Calculated properties

With r2SCAN+rVV10, we obtain for indium selenide (InSe) (C2/m, No. 12) an elastic constant (C46) of -7.0 GPa.
With r2SCAN+rVV10, we obtain for C₂₄H₃₀O₁₈P₆Tb₂ (P1̄, No. 2) an elastic constant (C44) of 13.6 GPa, an elastic constant (C55) of 9.1 GPa, an elastic constant (C66) of 8.1 GPa, an elastic constant (C14) of -0.4 GPa, an elastic constant (C15) of 3.9 GPa and an elastic constant (C16) of -1.3 GPa.
Calculations on intermetallic NbIn₂ (P4/mmm, No. 123) with DFT (r2SCAN) yield an elastic constant (C11) of 201 GPa, an elastic constant (C12) of 34.9 GPa, an elastic constant (C13) of 50.8 GPa, an elastic constant (C33) of 233 GPa, an elastic constant (C44) of 42.6 GPa and an elastic constant (C66) of 7.3 GPa.
Calculations on intermetallic Nb₆RhPt (Pm3̄, No. 200) with DFT (r2SCAN) yield an elastic constant (C11) of 390 GPa, an elastic constant (C12) of 127 GPa and an elastic constant (C44) of 70.1 GPa.
With r2SCAN+rVV10 and r2SCAN, we obtain for barium scandium gallium telluride (Ba₂ScGaTe₅) (Cmc2₁, No. 36) an elastic constant (C11) of 73.9 GPa, an elastic constant (C12) of 18.7 GPa, an elastic constant (C13) of 26.8 GPa, an elastic constant (C22) of 43.9 GPa, an elastic constant (C23) of 25.7 GPa and an elastic constant (C33) of 47.4 GPa.
With r2SCAN+rVV10, we obtain for La₆C₂N (C2/m, No. 12) an elastic constant (C44) of 17.7 GPa, an elastic constant (C55) of 29.9 GPa, an elastic constant (C66) of 14.1 GPa, an elastic constant (C15) of 4.4 GPa, an elastic constant (C25) of 10.3 GPa and an elastic constant (C35) of 11.3 GPa.
With DFT (r2SCAN), we obtain for molybdenum arsenide (MoAs₂) (C2/m, No. 12) an elastic constant (C11) of 322 GPa, an elastic constant (C12) of 68.6 GPa, an elastic constant (C13) of 86.0 GPa, an elastic constant (C22) of 239 GPa, an elastic constant (C23) of 95.0 GPa and an elastic constant (C33) of 296 GPa.
Calculations on intermetallic ScNiIrSn (F4̄3m, No. 216) with DFT (r2SCAN) yield an elastic constant (C11) of 190 GPa, an elastic constant (C12) of 155 GPa and an elastic constant (C44) of 88.1 GPa.
With DFT (r2SCAN), we obtain for ordered Zr₃In₀.₅Ga₀.₅ (P4/mmm, No. 123) an elastic constant (C11) of 148 GPa, an elastic constant (C12) of 78.9 GPa, an elastic constant (C13) of 78.6 GPa, an elastic constant (C33) of 147 GPa, an elastic constant (C44) of 73.9 GPa and an elastic constant (C66) of 76.1 GPa.
With DFT (r2SCAN), we obtain for YbMgGe (Pnma) an elastic constant (C11) of 107 GPa, an elastic constant (C12) of 28.6 GPa, an elastic constant (C13) of 25.6 GPa, an elastic constant (C22) of 113 GPa, an elastic constant (C23) of 42.2 GPa and an elastic constant (C33) of 95.1 GPa.
Calculations on intermetallic Co₃IrAl₄ (P4/mmm, No. 123) with DFT (r2SCAN) yield an elastic constant (C11) of 331 GPa, an elastic constant (C12) of 134 GPa, an elastic constant (C13) of 124 GPa, an elastic constant (C33) of 377 GPa, an elastic constant (C44) of 149 GPa and an elastic constant (C66) of 157 GPa.
Calculations on Cu6GeNbS8 (P63mc) with DFT (r2SCAN) yield an elastic constant (C11) of 97.1 GPa, an elastic constant (C12) of 51.8 GPa, an elastic constant (C13) of 43.3 GPa, an elastic constant (C33) of 117 GPa and an elastic constant (C44) of 22.3 GPa.
With DFT (r2SCAN), we obtain for intermetallic MoCo₂Rh (Cmcm, No. 63) an elastic constant (C44) of 104 GPa, an elastic constant (C55) of 110 GPa and an elastic constant (C66) of 137 GPa.
Calculations on HfAgB (Cmcm) with DFT (r2SCAN) yield an elastic constant (C11) of 267 GPa, an elastic constant (C12) of 123 GPa, an elastic constant (C13) of 124 GPa, an elastic constant (C22) of 233 GPa, an elastic constant (C23) of 99.2 GPa and an elastic constant (C33) of 347 GPa.
Calculations on C₅H₁₁Cl₂O₃V (P1̄, No. 2) with r2SCAN+rVV10 yield an elastic constant (C44) of 8.0 GPa, an elastic constant (C55) of 10.9 GPa, an elastic constant (C66) of 6.9 GPa, an elastic constant (C14) of -0.8 GPa, an elastic constant (C15) of -1.6 GPa and an elastic constant (C16) of -1.7 GPa.
Calculations on Ta₃SiTe₆ (Pnma, No. 62) with r2SCAN+rVV10 yield an elastic constant (C11) of 144 GPa, an elastic constant (C12) of 10.2 GPa, an elastic constant (C13) of 33.7 GPa, an elastic constant (C22) of 43.4 GPa, an elastic constant (C23) of 11.5 GPa and an elastic constant (C33) of 134 GPa.